1. RuCuZn (space group P4/nmm): r2SCAN meta-GGA rigidity modulus 71.4 GPa, Young's modulus of elasticity 188 GPa, lateral contraction ratio ν 0.32, density 9.91 g/cm3, K 165 GPa, elastic anisotropy (universal index) 4.3
2. Ga2PdRh3 (space group Pmc21): r2SCAN meta-GGA rigidity modulus 72.5 GPa, Young's modulus of elasticity 195 GPa, lateral contraction ratio ν 0.34, density 11 g/cm3, K 209 GPa, elastic anisotropy (universal index) 0.20
3. Ba3SiO (space group Pm-3m): r²SCAN+rVV10 rigidity modulus 29.2 GPa, Young's modulus of elasticity 72.1 GPa, lateral contraction ratio ν 0.23, density 4.98 g/cm3, K 45.1 GPa, elastic anisotropy (universal index) 0.05
4. InCuSeS (space group I212121): r²SCAN+rVV10 rigidity modulus 25 GPa, Young's modulus of elasticity 66 GPa
5. Zr6GaC4 (space group Cmcm): r2SCAN meta-GGA rigidity modulus 122 GPa, Young's modulus of elasticity 297 GPa, lateral contraction ratio ν 0.22, density 6.59 g/cm3, K 175 GPa, elastic anisotropy (universal index) 0.10
6. AgVMoTeO8 (space group P2/c): r2SCAN meta-GGA rigidity modulus 22 GPa, Young's modulus of elasticity 57 GPa
7. In3CuRh2Mg3 (space group P-62m): r2SCAN meta-GGA rigidity modulus 37.9 GPa, Young's modulus of elasticity 99.8 GPa, lateral contraction ratio ν 0.32, density 7.13 g/cm3, K 89.0 GPa, elastic anisotropy (universal index) 0.15
8. BiBa6Sb2P (space group P21/c): r²SCAN+rVV10 rigidity modulus 9.0 GPa, Young's modulus of elasticity 24.1 GPa, lateral contraction ratio ν 0.34, density 4.79 g/cm3, K 24.0 GPa, elastic anisotropy (universal index) 1.1
9. La4Pd12Cu (space group Im-3m): r2SCAN meta-GGA rigidity modulus 33.1 GPa, Young's modulus of elasticity 90.9 GPa, lateral contraction ratio ν 0.37, density 10 g/cm3, K 121 GPa, elastic anisotropy (universal index) 0.04
10. Al2MgTe4 (space group I-42m): r²SCAN+rVV10 rigidity modulus 16.8 GPa, Young's modulus of elasticity 43.1 GPa, lateral contraction ratio ν 0.29, density 4.37 g/cm3, K 33.0 GPa, elastic anisotropy (universal index) 1.5
11. Mo4K3O12 (space group Im-3m): r2SCAN meta-GGA rigidity modulus 133 GPa, Young's modulus of elasticity 331 GPa
12. Mo3TiAlN6 (space group P6322): DFT (PBEsol) rigidity modulus 175 GPa, Young's modulus of elasticity 436 GPa